Compound & Symmetry & Case & Functional & Result \\
\hline
InAuHf & Cmcm & - & DFT-PBEsol & lowest optical phonon frequency at Γ (imaginary shown as negative) 44.16 cm^-1 \\
antiperovskite SnCa$_{3}$O & - & biaxially strained by -0.75% in the (111) plane & optB88-vdW & lowest optical phonon frequency at Γ (imaginary shown as negative) 111.6 cm^-1 \\
PbLi$_{2}$GeS$_{4}$ & I$\bar{4}$2m & +2.4% uniaxial deformation along [001] & DFT-PBEsol & lowest optical phonon frequency at Γ (imaginary shown as negative) 37.12 cm^-1; orientationally averaged electronic relative permittivity ε$_{r}$,∞ 7.829; directionally averaged long-wavelength refractive index 2.798; linear birefringence (e-ray index minus o-ray index) -0.001 \\
Al$_{2}$Ga$_{2}$In$_{3}$P$_{7}$ & I$\bar{4}$m2 & in the unit cell of In$_{3}$Ga$_{2}$Al$_{2}$As$_{7}$ & DFT-PBEsol & lowest optical phonon frequency at Γ (imaginary shown as negative) 48.04 cm^-1 \\